When B6P (R-3m, #166) (+2.4% (0001) biaxial strain, out-of-plane dimension fixed) is calculated with vdW-DF-C09, the average electron effective mass is 0.38 m_0.
We ran LDA on ScInGaN3 (P3m1) and found that its average electron effective mass is 0.34 m_0.